When Cu3Ga (Pm-3m) is calculated with MACE-MPA-0 (machine-learned potential), the shear modulus (Hill average) is 41.48 GPa, the Young's modulus (Hill average) is 111.9 GPa, the elastic constant C11 is 150.2 GPa, the elastic constant C12 is 110.0 GPa, the elastic constant C44 is 67.09 GPa and the Poisson's ratio (Hill average) is 0.349.

When BSc5Sn3 (P63/mcm) is calculated with SevenNet-0 (machine-learned potential), the formation energy is -0.71 eV/atom.

We ran r2SCAN meta-GGA on SrMg3Rh2 (P6/mmm) and found that its nearest neighbours (Mg–Rh) is 2.66 Å and its nearest neighbours (Sr–Rh) is 3.16 Å.

When Er(OH)3 (P63/m) is calculated with r2SCAN meta-GGA, the formation energy is -2.13 eV/atom. In the lab, Er(OH)3 (P63/m) shows a formation enthalpy of -326.8 kcal/mol (298 K).

When Mg2N2Zn (I4/mmm) (at 600 K) is calculated with r2SCAN meta-GGA, the cubic forces at classical thermal displacements percent of harmonic is 22, the four phonon percent of heat carrying phonons scattering is 13 and the tunnelling percent of conductivity is 5.

When R-3m PtCoO2(0001) on C2/c SrSiO3(10-1) is calculated with r²SCAN+rVV10 (remark: this method failed a lab check: work of separation), the work of separation is 1.26 J/m².

We ran DFT-LDA on MnPd7 (Fm-3m) (on the lattice of MnFe7) and found that its magnetic moment is 0.58 μB/atom.

We ran DFT (PBEsol) on AuHf2Mn (P4/mmm) (on the lattice of Hf2MoAu) and found that its density of states within about 0.2 eV of the Fermi level is 0.644 states/eV per atom and its mean Fermi velocity is 3.971 10⁵ m/s.